Simulation summary

With r²SCAN, we obtain for monoclinic OsSc3C4 [No. 12] an energy above hull (E_hull) of 0.0 meV/atom, a cohesive energy Ec of 6.89 eV/atom, an electronic DOS g(EF) of 0.21 per eV per atom, an unrenormalised electronic heat capacity coefficient of 3.92 mJ/(mol K²), a density ρ of 6.71 g/cm3 and a formation energy with SOC of -0.551 eV/atom.
Calculations on monoclinic ordered Y3In1.5Al0.5 [No. 11] with r²SCAN yield an energy above hull (E_hull) of 83 meV/atom, a cohesive energy Ec of 4.01 eV/atom, an electronic DOS g(EF) of 0.55 per eV per atom, an unrenormalised electronic heat capacity coefficient of 6.40 mJ/(mol K²) and a density ρ of 5.53 g/cm3.
With r²SCAN, we obtain for La6PtIn3 [Pnnm] an energy above hull (E_hull) of 74 meV/atom, a cohesive energy Ec of 4.27 eV/atom, an electronic DOS g(EF) of 0.89 per eV per atom, an unrenormalised electronic heat capacity coefficient of 20.9 mJ/(mol K²), a density ρ of 7.16 g/cm3 and a formation energy with SOC of -0.625 eV/atom.
With r²SCAN, we obtain for orthorhombic Ni5Co7 [No. 25] an energy above hull (E_hull) of 36 meV/atom, a cohesive energy Ec of 4.68 eV/atom, an electronic DOS g(EF) of 0.97 per eV per atom, an unrenormalised electronic heat capacity coefficient of 27.5 mJ/(mol K²) and a density ρ of 9.19 g/cm3.